Computed values

r²SCAN gives Nb3Ru7O20 [#65] a total spin moment of 0.00 μB/formula unit.
r²SCAN predicts that HfPtSn [F-43m] has a magnetic moment per formula unit of 0.00 μB.
r²SCAN gives Ru3Sc3BAs2 [#189] a magnetic moment of 0.00 μB/formula unit.
PBEsol gives CoCu [Imma] (remark: another spin order may be lower) a magnetic moment of 1.62 μB/formula unit.
HSEsol predicts that NaCl-type PuTe (remark: other calculations of this phase find no net moment) has a magnetic moment per formula unit of 5.92 μB.
LDA predicts that AlCuCo2 [#123] (remark: another spin order may be lower) has a net moment of 2.03 μB/formula unit.
HSEsol gives Si6P2S9 [#5] a total magnetic moment per formula unit of 0.00 μB.
r²SCAN predicts that WCs2O2Cl2F2 [#44] has a total magnetic moment of 0.00 μB per formula unit.
r²SCAN predicts that Tl3ErSe3 [R-3] (remark: 4f moments left out) has a total spin moment of 0.00 μB per formula unit.
r²SCAN predicts that Ti4ScNd3O14 [#166] (remark: 4f moments left out) has a total magnetic moment of 0.00 μB per formula unit.
r²SCAN gives Rh3Ni2Hf3B [#189] a total magnetic moment of 0.00 μB/formula unit.
PBE+U gives Mn2Rh3NaO8 [#160] (remark: another spin order may be lower) a total spin moment per formula unit of 7.99 μB.